cubic indium antimonide (110)/orthorhombic beryllium silicon nitride (010) by r2SCAN+rVV10 with HSE06 band edges -> VBO (InSb relative to BeSiN$_{2}$) 2.38 eV, CBO (InSb relative to BeSiN$_{2}$) -4.04 eV
Zr$_{73}$Si$_{27}$ amorphous alloy by r2SCAN meta-GGA (remark: a learned potential made the glass) -> 300 K resistivity by the Kubo-Greenwood (KG) method 178 μΩ-cm
Rb$_{2}$PoTe$_{3}$O$_{12}$ (space group R$\bar{3}$m) by r2SCAN meta-GGA -> effective hole mass parallel to the ab plane 2.0 m₀, hole effective mass along [001] 3.5 m₀
Sr$_{2}$CaZn$_{2}$ (space group P4/mbm) by r2SCAN meta-GGA -> real relative permittivity (n² − k²) at 633 nm -11, dielectric loss factor ε″ at 633 nm wavelength 6.6
L21 CeAu2In by r2SCAN meta-GGA -> mean interband ε″ (800–2500 nm) 46
LiNbRhTl (space group F$\bar{4}$3m) by DFT-LDA -> enthalpy of formation -0.24 eV/atom
cesium hexabromouranate(V) (space group R$\bar{3}$m) by r2SCAN+U shifted to the HSE06 gap -> calculated energy difference ΔE (absorption onset minus band gap) 0.22 eV, threshold energy for direct absorption of 10 per micrometer 3.08 eV, 589 nm absorption coefficient due to k-conserving transitions 0.00 per μm, η$_{max}$ of an ideal 0.5 μm thick solar cell (direct transitions only) 6.9 %
ZnGa$_{2}$GeN$_{4}$ (space group I$\bar{4}$2m), Al$_\text{Zn}$ by r2SCAN with HSE06 band edges -> charge-state transition level (+/0) referenced to the VBM 2.96 eV, charge-state transition level (+/0) under the CBM 0.03 eV
TaWPd$_{6}$ (space group Pmm2) by r2SCAN meta-GGA -> DOS at the Fermi level 0.54 per eV per atom
CrFe$_{4}$ (space group Fmmm) by r2SCAN meta-GGA -> imaginary dielectric function ε$_{2}$ (interband only) at 3 eV 21, imaginary dielectric function ε$_{2}$ (interband only) at 5 eV 6.7
ZnY2Pd3 (space group P4/mmm) by r2SCAN meta-GGA -> crystallographic density D$_{x}$ 8.208 g/cm^3, mean nearest-neighbor separation 2.851 Å, average Zn-site bond length (8 nearest neighbors) 2.776 Å
Ca$_{3}$MgO$_{4}$ (space group Pmmm) by r2SCAN meta-GGA -> enthalpy of formation -3.10 eV/atom
ZnInAlTe$_{4}$ (space group I$\bar{4}$) by HSE06 hybrid DFT -> calculated smallest direct gap 1.896 eV
Mn$_{2}$CoZnC (space group P4/mmm) by DFT-LDA -> magnetic moment 0.66 μ_B/atom
YPt$_{6}$Sb (space group P4/mmm) by r2SCAN meta-GGA -> real relative permittivity (n² − k²) at 633 nm 12, dielectric loss factor ε″ at 633 nm wavelength 28
Na$_{4}$LiVI$_{8}$ (space group Cmmm) by r2SCAN+U+rVV10 -> unsigned on-site spin magnetic moment (V, w/ SOC) 2.06 Bohr magnetons